ScTiAl$_{6}$ (P-6m2)
functional: DFT (r2SCAN)
interband ε2 (0.5 eV): 61
interband ε2 (0.75 eV): 63
interband ε2 (1 eV): 35
interband ε2 (1.25 eV): 21
interband ε2 (1.5 eV): 27
interband ε2 (2 eV): 29

Pd$_{6}$AuIn (C2/m)
functional: DFT (r2SCAN)
interband ε2 (0.5 eV): 55
interband ε2 (0.75 eV): 42
interband ε2 (1 eV): 36
interband ε2 (1.25 eV): 32
interband ε2 (1.5 eV): 26
interband ε2 (2 eV): 17

MgPdAg (Cm)
functional: DFT (r2SCAN)
interband ε2 (0.5 eV): 52
interband ε2 (0.75 eV): 39
interband ε2 (1 eV): 29
interband ε2 (1.25 eV): 17
interband ε2 (1.5 eV): 12
interband ε2 (2 eV): 9.3

BaPdPtAs$_{2}$ (I4/mmm)
functional: DFT (r2SCAN)
interband ε2 (3 eV): 8.7
interband ε2 (5 eV): 7.2

BaMg$_{2}$Ag$_{2}$In$_{2}$ (R-3m)
functional: DFT (r2SCAN)
interband ε2 (0.5 eV): 76
interband ε2 (0.75 eV): 43
interband ε2 (1 eV): 28
interband ε2 (1.25 eV): 20
interband ε2 (1.5 eV): 14
interband ε2 (2 eV): 10

MgCoZn$_{12}$ (C2/m)
functional: DFT (r2SCAN)
interband ε2 (3 eV): 21
interband ε2 (5 eV): 3.5

ordered Ta$_{2.5}$Nb$_{0.5}$Mn$_{2}$ (P4/mmm)
functional: DFT (r2SCAN)
interband ε2 (3 eV): 26
interband ε2 (5 eV): 16

NiRh$_{2}$Sn$_{4}$ (R-3m)
functional: DFT (r2SCAN)
interband ε2 (3 eV): 15
interband ε2 (5 eV): 9.2